[GGA-PBEsol] BaLaSi2 (Cmcm, orthorhombic): cell volume V = 445.6 Å³, number of formula units Z = 4
[r²SCAN] Y5ZrAg4 (P4/mmm, tetragonal): cell volume V = 246.6 Å³, number of atoms in the cell = 10